[DFT (PBEsol)] Sc-Zr-Ru compound ScZr4Ru5 [P4/mmm, no. 123], (110) facet, slab thickness = 4.6 Å: work function = 4.11 eV
[r2SCAN meta-GGA] Ta6C3N [R3, no. 146], (01-12) facet, terminated by 2 Ta, with CN beneath: work function = 3.62 eV
[DFT (PBEsol)] Zr-Fe-Ga compound Zr4FeGa [P4/mcc, no. 124], (110) facet, slab thickness = 4.6 Å: work function = 3.42 eV
[r2SCAN meta-GGA] La-Au-In compound LaAu2In2 [I4/mmm, no. 139], (101) facet, terminated by a half layer of La, with In beneath: work function = 3.13 eV
[r2SCAN meta-GGA] yttrium silver antimonide (YAgSb2) [P4/nmm, no. 129], (001) facet, terminated by 2 Sb, with Y beneath: work function = 5.13 eV
[r2SCAN meta-GGA] iron telluride (FeTe2) [Pa-3, no. 205], (111) facet, terminated by 3 Te, with Te beneath: work function = 5.24 eV
[r2SCAN meta-GGA] Pd-Cd compound PdCd3 [I4/mmm, no. 139], (001) facet: work function = 3.79 eV
[r2SCAN meta-GGA] calcium manganese iridium germanide (CaMnIrGe2) [I-4m2, no. 119], (001) facet, terminated by a half layer of Ca, with Ge beneath: work function = 2.30 eV
[r2SCAN meta-GGA] Ta-W-Ru compound Ta2WRu [Fm-3m, no. 225], (331) facet: work function = 4.38 eV
[r2SCAN meta-GGA] Co-Ni compound CoNi2 [C2/c, no. 15], (010) facet, slab thickness = 11.0 Å: work function = 4.38 eV
[DFT (PBEsol)] manganese germanide (Mn3Ge) [Pm-3m, no. 221], (311) facet, slab thickness = 6.5 Å (remark: doubtful): work function = 4.29 eV
[r2SCAN meta-GGA] strontium titanium oxide (Sr4Ti4O11) [Amm2, no. 38], (100) facet, O-terminated, with Ti2O3 beneath: work function = 3.50 eV